Calculated properties

Within r2SCAN+rVV10, a-As₀.₄₈Se₀.₃₈Sb₀.₁₄ (remark: a learned potential made the glass) is found to have a vibrational entropy at 300 K of 5.02 k_B per atom and a zero-point energy of 25.6 meV/atom. Within DFT (r2SCAN), orthorhombic InAg₂BaGe (space group Imm2, #44) is found to have an energy above hull of 24 meV/atom, a cohesive energy of 3.19 eV/atom, a states at Fermi level of 0.42 per eV per atom, an unenhanced Sommerfeld coefficient of 4.95 mJ/(mol K²) and a density of 7.21 g/cm³. hexagonal AlCr₂TaC₂ (space group P6₃/mmc, #194) was studied in PBEsol+DMFT, where its electronic heat capacity coefficient γ equals 26.922 mJ/(mol K²). Within DFT (r2SCAN), hexagonal NiDyP (space group P6₃/mmc, #194) is found to have an energy above hull of 0.0 meV/atom, a states at Fermi level of 0.46 per eV per atom, an unenhanced Sommerfeld coefficient of 3.27 mJ/(mol K²) and a density of 8.36 g/cm³. CuGa₂ with 1 of 7 Cu atoms replaced by Fe was studied in DFT (r2SCAN), where its volume change on forming from the elements equals -8.82 %, its heat of formation equals -0.0771 eV/atom and its energy above competing phases equals 0.0077 eV/atom. orthorhombic SnAl₂GaRhSc₃Ge (space group Ima2, #46) was studied in PBEsol+DMFT, where its electronic heat capacity coefficient γ equals 7.254 mJ/(mol K²). Within DFT (r2SCAN), cubic BeRu₂Ta (space group Fm3̄m, #225) is found to have an energy above hull of 64 meV/atom, a cohesive energy of 6.50 eV/atom, a states at Fermi level of 0.76 per eV per atom, an unenhanced Sommerfeld coefficient of 7.20 mJ/(mol K²), a density of 12.04 g/cm³ and a formation energy with spin-orbit coupling of -0.415 eV/atom. Within PET-OMAD-S (machine-learned potential), CaPbSSe (space group R3m) is found to have a lowest optical phonon at the zone centre (negative if imaginary) of 64.99 cm⁻¹, a mean linear thermal expansion coefficient at 300 K of 15.04 10⁻⁶/K, a thermal expansion coefficient across the c axis at 300 K of 37.55 10⁻⁶/K, a thermal expansion coefficient along the c axis at 300 K of -30.00 10⁻⁶/K, a mean Grüneisen parameter at 300 K of 1.509 and a heat capacity at constant pressure at 300 K of 97.96 J/(mol K). monoclinic Pu₂UCeN₄ (space group P2/m, #10) was studied in DFT (r2SCAN), where its energy above hull equals 0.0 meV/atom, its cohesive energy equals 6.00 eV/atom, its states at Fermi level equals 0.47 per eV per atom, its unenhanced Sommerfeld coefficient equals 8.80 mJ/(mol K²), its density equals 12.47 g/cm³ and its formation energy with spin-orbit coupling equals -1.641 eV/atom. Within r2SCAN+rVV10, cubic SnBa₃N (space group Pm3̄m, #221) is found to have an energy above hull of 68 meV/atom, a cohesive energy of 3.71 eV/atom, a states at Fermi level of 1.14 per eV per atom, an unenhanced Sommerfeld coefficient of 13.45 mJ/(mol K²), a density of 5.44 g/cm³ and a formation energy with spin-orbit coupling of -0.732 eV/atom. SrScSi4N7 (space group P63mc) was studied in DFT (r2SCAN), where its vibrational entropy (50 K) equals 6 J/(mol K), its vibrational entropy (100 K) equals 32 J/(mol K), its vibrational entropy (200 K) equals 100 J/(mol K), its vibrational entropy (298 K) equals 168 J/(mol K), its vibrational entropy (600 K) equals 337 J/(mol K) and its vibrational entropy (1000 K) equals 488 J/(mol K). Within PBEsol+DMFT, hexagonal Sn₂MnY₆ (101̄0) (space group P6̄2m, #189) (7.0 Å thick layer) is found to have an electronic heat capacity coefficient γ of 44.361 mJ/(mol K²). CaNi2Si (space group R-3m) was studied in DFT (r2SCAN), where its energy above hull equals 9 meV/atom, its cohesive energy equals 4.55 eV/atom, its states at Fermi level equals 0.51 per eV per atom, its unenhanced Sommerfeld coefficient equals 4.80 mJ/(mol K²) and its density equals 4.58 g/cm³. Within PBEsol+DMFT, Au2Ni2In2BiSb (space group Pm) is found to have an electronic heat capacity coefficient γ of 12.752 mJ/(mol K²). tetragonal InNi₄Ca₂Ge₃ (space group P4̄m2, #115) was studied in DFT (r2SCAN), where its energy above hull equals 50 meV/atom, its cohesive energy equals 4.15 eV/atom, its states at Fermi level equals 0.57 per eV per atom, its unenhanced Sommerfeld coefficient equals 13.4 mJ/(mol K²) and its density equals 6.35 g/cm³. Within r2SCAN+U, rhombohedral TiPdNi₂O₆ (space group R3, #146) is found to have a vibrational entropy (50 K) of 5 J/(mol K), a vibrational entropy (100 K) of 29 J/(mol K), a vibrational entropy (200 K) of 101 J/(mol K), a vibrational entropy (298 K) of 169 J/(mol K), a vibrational entropy (600 K) of 318 J/(mol K) and a vibrational entropy (1000 K) of 439 J/(mol K). Within DFT (r2SCAN), YSc2Au (space group Immm) is found to have an energy above hull of 106 meV/atom, a cohesive energy of 4.34 eV/atom, a states at Fermi level of 0.83 per eV per atom, an unenhanced Sommerfeld coefficient of 7.84 mJ/(mol K²), a density of 6.47 g/cm³ and a formation energy with spin-orbit coupling of -0.467 eV/atom. monoclinic NiGeSe₃ (space group C2/m, #12) was studied in r2SCAN+rVV10, where its vibrational entropy (50 K) equals 24.5 J/(mol K), its vibrational entropy (100 K) equals 64.0 J/(mol K), its vibrational entropy (200 K) equals 128.5 J/(mol K), its vibrational entropy (298 K) equals 173.5 J/(mol K), its vibrational entropy (600 K) equals 257.5 J/(mol K) and its vibrational entropy (1000 K) equals 320.5 J/(mol K). Within DFT (r2SCAN), orthorhombic PtPd₄Zr (space group Cmmm, #65) is found to have an energy above hull of 0.0 meV/atom, a cohesive energy of 5.30 eV/atom, a states at Fermi level of 0.39 per eV per atom, an unenhanced Sommerfeld coefficient of 5.58 mJ/(mol K²), a density of 12.5 g/cm³ and a formation energy with spin-orbit coupling of -0.663 eV/atom. tetragonal PtNiCaGe₂ (space group I4̄m2, #119) was studied in DFT (r2SCAN), where its energy above hull equals 36 meV/atom, its cohesive energy equals 4.70 eV/atom, its states at Fermi level equals 0.57 per eV per atom, its unenhanced Sommerfeld coefficient equals 6.75 mJ/(mol K²), its density equals 8.26 g/cm³ and its formation energy with spin-orbit coupling equals -0.658 eV/atom. Within DFT (r2SCAN), tetragonal GaMn₂Hf₂ (space group P4/mbm, #127) is found to have an energy above hull of 184 meV/atom, a cohesive energy of 4.58 eV/atom, a states at Fermi level of 0.61 per eV per atom, an unenhanced Sommerfeld coefficient of 7.20 mJ/(mol K²), a density of 10.36 g/cm³ and a formation energy with spin-orbit coupling of -0.176 eV/atom. Within DFT (r2SCAN), RhPt2 (space group P-3m1) is found to have a lowest optical phonon at the zone centre (negative if imaginary) of 75.38 cm⁻¹, a mean linear thermal expansion coefficient at 300 K of 8.914 10⁻⁶/K, a thermal expansion coefficient across the c axis at 300 K of 8.207 10⁻⁶/K, a thermal expansion coefficient along the c axis at 300 K of 10.33 10⁻⁶/K, a mean Grüneisen parameter at 300 K of 2.614 and a heat capacity at constant pressure at 300 K of 77.13 J/(mol K). Within r2SCAN, harmonic, at constant volume, hexagonal AlTa₃B₈ (space group P6/mmm, #191) is found to have a harmonic heat capacity at 298 K by r2SCAN of 192 J/(mol K). orthorhombic AuPtNi₂ (space group Pmmm, #47) was studied in DFT (r2SCAN), where its energy above hull equals 80 meV/atom, its cohesive energy equals 4.60 eV/atom, its states at Fermi level equals 0.91 per eV per atom, its unenhanced Sommerfeld coefficient equals 8.60 mJ/(mol K²), its density equals 15.48 g/cm³ and its formation energy with spin-orbit coupling equals -0.007 eV/atom. Within PBEsol+DMFT, ZnPd5As (space group P4/mmm) is found to have an electronic heat capacity coefficient γ of 4.466 mJ/(mol K²). tetragonal Ni₂La₃ (space group I4/mmm, #139) was studied in PBEsol+DMFT, where its electronic heat capacity coefficient γ equals 16.065 mJ/(mol K²). Within DFT (r2SCAN), orthorhombic Cu₂Si (space group Cmmm, #65) is found to have an energy above hull of 105 meV/atom, a cohesive energy of 4.11 eV/atom, a states at Fermi level of 0.26 per eV per atom, an unenhanced Sommerfeld coefficient of 1.80 mJ/(mol K²) and a density of 7.21 g/cm³. rhombohedral Ga₂SrAs₂O₇ (space group R32, #155) (element: O) was studied in r2SCAN, harmonic, at constant volume, where its harmonic heat capacity at 298 K by r2SCAN equals 229 J/(mol K). CoPd2 (space group C2/m) was studied in PBEsol+DMFT, where its electronic heat capacity coefficient γ equals 104.82 mJ/(mol K²). Within PET-OMAD-S (machine-learned potential), PtS-type PtO is found to have a lowest optical phonon at the zone centre (negative if imaginary) of 139.6 cm⁻¹, a mean linear thermal expansion coefficient at 300 K of 5.379 10⁻⁶/K, a thermal expansion coefficient across the c axis at 300 K of 6.219 10⁻⁶/K, a thermal expansion coefficient along the c axis at 300 K of 3.699 10⁻⁶/K, a mean Grüneisen parameter at 300 K of 1.225 and a heat capacity at constant pressure at 300 K of 38.30 J/(mol K). Within DFT (r2SCAN), tetragonal Al₃ZnPt₄Sr₂ (space group P4̄m2, #115) is found to have an energy above hull of 1 meV/atom, a cohesive energy of 4.85 eV/atom, a states at Fermi level of 0.40 per eV per atom, an unenhanced Sommerfeld coefficient of 9.4 mJ/(mol K²), a density of 9.30 g/cm³ and a formation energy with spin-orbit coupling of -0.967 eV/atom. orthorhombic InNi₂La (space group Pmma, #51) was studied in PBEsol+DMFT, where its electronic heat capacity coefficient γ equals 6.192 mJ/(mol K²).